Simulation summary

La3Au3Bi4 in I-43d, No. 220, Sn_Bi, growth conditions most conducive to defect formation by r2SCAN+rVV10 with HSE06 band edges => formation energy with Fermi level in mid gap 0.01 eV
MgCd2Se2S in Cmc21, N on S's site, in the growth that favours it most by r2SCAN+rVV10 with HSE06 band edges (remark: further charges may be stable) => formation energy with Fermi level in mid gap 2.13 eV
YSc3Se6 in P21/m, No. 11, Zr_Y, growth conditions most conducive to defect formation by r2SCAN with HSE06 band edges => formation energy with Fermi level in mid gap 0.31 eV
Ag2BeSiSe4 in I-4, Si on Be's site, in the growth that favours it most by r2SCAN with HSE06 band edges => formation energy with Fermi level in mid gap 1.83 eV
Sr2CaWO6 in I4/m, No. 87, La_Sr, growth conditions most conducive to defect formation by r2SCAN with HSE06 band edges (remark: further charges may be stable; The perfect crystal gains by a distortion that a defect or a carrier set off in another calculation, so it is probably unstable at 0 K, and these numbers are for the undistorted form) => formation energy with Fermi level in mid gap -1.52 eV
rocksalt LaP, Tb_La, growth conditions most conducive to defect formation by r2SCAN+rVV10 with HSE06 band edges => formation energy with Fermi level in mid gap 0.24 eV
SrIn2Se4 in Fddd, Se vacancy, site 32h at 0.0 0.09 0.5, in the growth that favours it most by r2SCAN+rVV10 with HSE06 band edges (remark: further charges may be stable) => formation energy with Fermi level in mid gap 1.46 eV
CaAl2O4 in P21/m, interstitial H, in the growth that favours it most by r2SCAN with HSE06 band edges => formation energy with Fermi level in mid gap 1.92 eV
YVO4 in Cmcm, No. 63, H_i, growth conditions most conducive to defect formation by r2SCAN with HSE06 band edges => formation energy with Fermi level in mid gap -0.03 eV
Ti2FePtSb2 in I-42d, C on Sb's site, in the growth that favours it most by r2SCAN with HSE06 band edges (remark: further charges may be stable) => formation energy with Fermi level in mid gap 4.99 eV
chalcopyrite CuGaTe2 in I-42d, No. 122, H_i, growth conditions most conducive to defect formation by r2SCAN+rVV10 with HSE06 band edges => formation energy with Fermi level in mid gap 1.93 eV
Ti2Pt2SnSi in Pm, No. 6, Al_Si, 1a (0.25, 0, 0.24), allowed μ_i giving the lowest defect ΔH_f by r2SCAN with HSE06 band edges => formation energy with Fermi level in mid gap -0.28 eV
monoclinic Ag2CO3, Cl_O, Wyckoff position 2e at (0.97, 0.25, 0.96), chemical potentials fixed by the host's decomposition products by r2SCAN with HSE06 band edges (remark: further charges may be stable) => formation energy with Fermi level in mid gap 2.50 eV
Ba5P2O2 in Ima2, No. 46, v_P, growth conditions most conducive to defect formation by r2SCAN+rVV10 with HSE06 band edges (remark: further charges may be stable) => formation energy with Fermi level in mid gap -0.42 eV
AgBiS2 in R-3m, No. 166, v_Ag, growth conditions most conducive to defect formation by r2SCAN with HSE06 band edges => formation energy with Fermi level in mid gap -0.12 eV
C20H10F2N2O2 in P-1, No. 2, v_O, Δμ from equilibrium with the host's decomposition products by r2SCAN+rVV10 with HSE06 band edges (remark: Its formation energy is below zero at every Fermi level, so either the crystal takes up this defect in bulk, or a competing phase that would limit it isn't listed) => formation energy with Fermi level in mid gap -0.30 eV
Ag2HgSiS4 in Pmn21, P on Si's site, in the growth that favours it most by r2SCAN with HSE06 band edges => formation energy with Fermi level in mid gap 0.26 eV
21R-SiC, As_Si, 3a (0, 0, 0.62), allowed μ_i giving the lowest defect ΔH_f by r2SCAN with HSE06 band edges => formation energy with Fermi level in mid gap 1.49 eV
defect chalcopyrite ZnAl2Te4, v_Zn, growth conditions most conducive to defect formation by r2SCAN+rVV10 with HSE06 band edges (remark: further charges may be stable) => formation energy with Fermi level in mid gap 0.38 eV
Zn4P6N12S in I-43m, interstitial H, in the growth that favours it most by r2SCAN with HSE06 band edges => formation energy with Fermi level in mid gap 1.86 eV
monoclinic Ga2Se3, Ga_Se, 4a (0.13, 0.41, 0.36), allowed μ_i giving the lowest defect ΔH_f by r2SCAN with HSE06 band edges (remark: further charges may be stable) => formation energy with Fermi level in mid gap 2.11 eV
cubic AlSb, C_Sb, growth conditions most conducive to defect formation by r2SCAN+rVV10 with HSE06 band edges => formation energy with Fermi level in mid gap 1.43 eV
Cd3SeS2 in Fdd2, No. 43, S_i, growth conditions most conducive to defect formation by r2SCAN+rVV10 with HSE06 band edges => formation energy with Fermi level in mid gap 1.52 eV
Y3IrO6 in R-3, No. 148, O_i, growth conditions most conducive to defect formation by r2SCAN with HSE06 band edges (remark: further charges may be stable) => formation energy with Fermi level in mid gap -0.25 eV